crystal, space group, functional, result
triclinic Y2GeO7C, P-1, DFT-r2SCAN, distance to the convex hull 0.0 meV/atom; cohesive energy 6.37 eV atom⁻¹; density 4.74 g/cm³
rhombohedral CrNb3P6O24, R3, r²SCAN+U, distance to the convex hull 0.0 meV/atom; density 3.14 g/cm³